Calculated properties

1. Mg5Cu in P4/mmm: r2SCAN meta-GGA unscreened Drude plasma frequency ħω_p 7.52 eV, lowest principal unscreened plasma frequency 7.02 eV, energy of the lowest-lying plasmon 11.26 eV, plasmonic figure of merit −ε′/ε″ at 633 nm 2.5, solar absorptivity of the opaque material 12 %, daylight transmission at 10 nm thickness 24 %
2. amorphous Ta60Si20N20: r2SCAN meta-GGA (remark: a learned potential made the glass; some cells are partly ordered) mass density ρm 13.0 g/cm^3
3. hexagonal LaSbSiO₆ in P-6c2, hexagonal: HSE06 hybrid DFT formation energy from the elements -2.56 eV atom⁻¹
4. hexagonal ZnTe (zinc telluride) in P6₃mc, hexagonal, interstitial Zn, at the allowed chemical potentials that minimize its formation energy: r²SCAN+rVV10 with HSE06 band edges (remark: further charges may be stable) formation energy in the +2 charge state with the Fermi level at the valence band maximum 0.18 eV, formation energy in the +1 charge state with the Fermi level at the valence band maximum 1.02 eV, formation energy in the 0 charge state with the Fermi level at the valence band maximum 2.04 eV